{"formula": "Tl2S", "sg": "P63/mmc, #194", "case": "scheme: MBD-FI, parts: layers", "xc": "HSE06+TS (on r2SCAN+rVV10's structures, with its gain from restacking)", "exfoliation energy from HSE06 with the Tkatchenko–Scheffler correction [meV Å⁻²]": 30.0}